Simulation summary

When Fe₆Ni₅Rh (Cmmm) is calculated with r2SCAN meta-GGA, the mean Bader charge (Fe) is 0.37 e, the mean Bader charge (Ni) is -0.30 e and the mean Bader charge (Rh) is -0.72 e.
When La-site Lu in La₂Pt₃GaSi₄ (C222) (sublattice concentration 1/6) is calculated with r2SCAN+D3(BJ)-ATM, the density of states within about 0.4 eV of the Fermi level is 0.304 states/eV per atom.
We ran r2SCAN meta-GGA on Ti₃MoPt (Cmcm) and found that its states at Fermi level with spin-orbit coupling is 0.62 per eV per atom.
When Y₂Cu₂Ge (C2/m) is calculated with r2SCAN meta-GGA, the density of states within about 0.4 eV of the Fermi level is 0.587 states/eV per atom.
When SrO2 (C2/c) (at 7.5 GPa) is calculated with vdW-DF, the calculated smallest direct gap is 2.873 eV.
We ran r2SCAN+U+rVV10 on MoNBr₂ (Ama2) (remark: the magnetic order is undecided) and found that its net moment is 0.25 μB/atom.
We ran r2SCAN meta-GGA on tau-Hf₂Co₂₁B₆ and found that its volume is 10.1 Å³/atom.
We ran r2SCAN+rVV10 shifted to the HSE06 gap on PdBr₄Cl (P-1) and found that its calculated onset above band gap is 0.08 eV, its onset of direct absorption at 10 per μm is 2.16 eV and its efficiency of an ideal solar cell 0.5 μm thick by direct absorption is 28.2 %.